[PBEsol+DMFT] NbNi2Si2 (Fmmm): largest lasting moment of a d shell in the paramagnet = 0.126 μB, largest instantaneous moment of a d shell = 1.740 μB, mass enhancement of the quasiparticles = 1.169
[PBEsol+DMFT] H2V2O5 (C2/m), -1.2% biaxial strain in the (001) plane: largest lasting moment of a d shell in the paramagnet = 0.664 μB, largest instantaneous moment of a d shell = 1.587 μB, mass enhancement of the quasiparticles = 1.993
[PBEsol+DMFT] SrRu2Si2 (I4/mmm): largest lasting moment of a d shell in the paramagnet = 0.000 μB, largest instantaneous moment of a d shell = 1.394 μB, mass enhancement of the quasiparticles = 1.081
[PBEsol+DMFT] CoPdNi4 (Cmmm), +1.5% biaxial strain in the (001) plane: largest lasting moment of a d shell in the paramagnet = 1.676 μB, largest instantaneous moment of a d shell = 1.900 μB
[PBEsol+DMFT] GaTiSb (No. 129): largest lasting moment of a d shell in the paramagnet = 0.264 μB, largest instantaneous moment of a d shell = 1.663 μB, mass enhancement of the quasiparticles = 1.203
[PBEsol+DMFT] Ag3Pt3Ru2 (No. 25): largest lasting moment of a d shell in the paramagnet = 0.869 μB, largest instantaneous moment of a d shell = 1.752 μB, mass enhancement of the quasiparticles = 1.534
[PBEsol+DMFT] CaPdO3 (Cmcm): largest lasting moment of a d shell in the paramagnet = 0.023 μB, largest instantaneous moment of a d shell = 1.115 μB
[PBEsol+DMFT] Ni3PdZr2HfAs4 (No. 6): largest lasting moment of a d shell in the paramagnet = 0.037 μB, largest instantaneous moment of a d shell = 0.994 μB, mass enhancement of the quasiparticles = 1.125
[PBEsol+DMFT] La2NiPtO6 (P21/c), neutral La vacancy, 40-atom cell: largest lasting moment of a d shell in the paramagnet = 1.683 μB, largest instantaneous moment of a d shell = 1.799 μB
[PBEsol+DMFT] GaFe6Ge2 (No. 189): largest lasting moment of a d shell in the paramagnet = 1.393 μB, largest instantaneous moment of a d shell = 2.153 μB, mass enhancement of the quasiparticles = 2.949
[PBEsol+DMFT] 1T-VS2 (P-3m1), Sn substituting for V, 1 in 9: largest lasting moment of a d shell in the paramagnet = 0.506 μB, largest instantaneous moment of a d shell = 1.911 μB
[PBEsol+DMFT] Mn2ScSi2 (No. 139), same cell size and shape as ErMn2Si2: largest lasting moment of a d shell in the paramagnet = 1.913 μB, largest instantaneous moment of a d shell = 2.590 μB
[PBEsol+DMFT] SnNi3 (No. 139): largest lasting moment of a d shell in the paramagnet = 0.132 μB, largest instantaneous moment of a d shell = 0.979 μB, mass enhancement of the quasiparticles = 1.518
[PBEsol+DMFT] Mn2GeSe4 (I-42m), -0.8% uniaxial strain along [001]: largest lasting moment of a d shell in the paramagnet = 4.702 μB, largest instantaneous moment of a d shell = 4.734 μB
[PBEsol+DMFT] Ni3Pt2Mn (No. 47), under 12 GPa: largest lasting moment of a d shell in the paramagnet = 3.210 μB, largest instantaneous moment of a d shell = 3.453 μB
[PBEsol+DMFT] CuNi3Co2 (No. 164): largest lasting moment of a d shell in the paramagnet = 1.039 μB, largest instantaneous moment of a d shell = 1.668 μB, mass enhancement of the quasiparticles = 2.512
[PBEsol+DMFT] CdMn3Se2Te2 (R3m), at 2 GPa (remark: not the ground state): largest lasting moment of a d shell in the paramagnet = 4.413 μB, largest instantaneous moment of a d shell = 4.462 μB
[PBEsol+DMFT] Cu5Ni2 (No. 71): largest lasting moment of a d shell in the paramagnet = 0.173 μB, largest instantaneous moment of a d shell = 0.973 μB, mass enhancement of the quasiparticles = 1.512
[PBEsol+DMFT] CsNiF3 (R3m), Co substituting for Ni (site 1 of 2), 1 in 6: largest lasting moment of a d shell in the paramagnet = 2.919 μB, largest instantaneous moment of a d shell = 2.932 μB
[PBEsol+DMFT] Zr3CuPd2Al3 (P-62m): largest lasting moment of a d shell in the paramagnet = 0.021 μB, largest instantaneous moment of a d shell = 0.828 μB, mass enhancement of the quasiparticles = 1.006
[PBEsol+DMFT] MnTlAgTe2 (No. 22): largest lasting moment of a d shell in the paramagnet = 4.719 μB, largest instantaneous moment of a d shell = 4.750 μB
[PBEsol+DMFT] Co8SiGe (No. 83): largest lasting moment of a d shell in the paramagnet = 0.535 μB, largest instantaneous moment of a d shell = 1.520 μB, mass enhancement of the quasiparticles = 1.899
[PBEsol+DMFT] SnCoZr (No. 189): largest lasting moment of a d shell in the paramagnet = 0.217 μB, largest instantaneous moment of a d shell = 1.448 μB, mass enhancement of the quasiparticles = 1.335
[PBEsol+DMFT] CoIrTiSi (No. 216) (remark: not the ground state): largest lasting moment of a d shell in the paramagnet = 1.344 μB, largest instantaneous moment of a d shell = 1.685 μB
[PBEsol+DMFT] Pt2Fe2Zr4SbAs3 (No. 5), (100) biaxial strain, ε = -3%: largest lasting moment of a d shell in the paramagnet = 0.000 μB, largest instantaneous moment of a d shell = 1.664 μB
[PBEsol+DMFT] Pt3Ni4 (R-3m), (11-20) surface, 4.0 Å film: largest lasting moment of a d shell in the paramagnet = 0.760 μB, largest instantaneous moment of a d shell = 1.048 μB
[PBEsol+DMFT] Al5Zn2Ti (No. 12), (010) biaxial strain, ε = +2%: largest lasting moment of a d shell in the paramagnet = 0.121 μB, largest instantaneous moment of a d shell = 1.673 μB, mass enhancement of the quasiparticles = 1.070
[PBEsol+DMFT] Ni4Ir(100) slab (No. 87), 8.4 Å thin film: largest lasting moment of a d shell in the paramagnet = 0.617 μB, largest instantaneous moment of a d shell = 1.061 μB, mass enhancement of the quasiparticles = 1.878
[PBEsol+DMFT] Ga2Al2Co2Mn (No. 123), periodic 2/2 multilayer: largest lasting moment of a d shell in the paramagnet = 1.555 μB, largest instantaneous moment of a d shell = 2.358 μB, mass enhancement of the quasiparticles = 2.635
[PBEsol+DMFT] InCr2B2 (No. 65): largest lasting moment of a d shell in the paramagnet = 0.409 μB, largest instantaneous moment of a d shell = 1.959 μB, mass enhancement of the quasiparticles = 1.401
[PBEsol+DMFT] Al2NiIr2FeHf2 (No. 115): largest lasting moment of a d shell in the paramagnet = 0.462 μB, largest instantaneous moment of a d shell = 1.700 μB, mass enhancement of the quasiparticles = 1.433
[PBEsol+DMFT] Co3FeSi2 (No. 8), Cm-type order, 53% pairs of dissimilar atoms: largest lasting moment of a d shell in the paramagnet = 1.006 μB, largest instantaneous moment of a d shell = 1.749 μB, mass enhancement of the quasiparticles = 2.242